* Pd3Bi2S2 (I213): r2SCAN+rVV10 unit cell volume 580.2 Å³, number of formula units Z 4
* orthorhombic SrH2: MS2 unit cell volume (12 atoms) 176.6 Å³, volume per atom 14.72 Å³
* ordered Cs0.5Rb0.5AlF4 (P4/mmm): DFT-r2SCAN unit cell volume (24 atoms) 352.1 Å³
* MnFeRhGe (F-43m): MACE-MPA-0 (machine-learned potential) unit cell volume 208.7 Å³, number of formula units Z 4
* AgCu2Ga (P4/mmm): BLYP unit cell volume (4 atoms) 61.86 Å³
* NaNCO (R3m): DFT-PBEsol unit cell volume (hexagonal axes) 171.3 Å³, number of formula units Z 3
* Ge2Bi2SeTe4 (Cm): MACE-MPA-0 (machine-learned potential) unit cell volume 593.8 Å³, number of atoms in the cell 18, volume per atom 32.99 Å³
* LaScAl2O6 (R32): DFT-PBE unit cell volume (hexagonal axes, Z = 3) 316.8 Å³, volume per atom 10.56 Å³
* CeTa2B3 (Cmcm): DFT-PBE unit cell volume (Z = 4) 333.8 Å³
* Ni2SnCuIn2 (P-6m2): PET-OMat-S (machine-learned potential) unit cell volume (6 atoms) 106.4 Å³
* Cs2RbIrCl6 (Fm-3m): DFT-PBEsol unit cell volume (40 atoms) 1231 Å³, volume per atom 30.77 Å³
* Zr4MnRuO (F-43m): DFT-r2SCAN unit cell volume 1901 Å³, number of atoms in the cell 112, volume per atom 16.97 Å³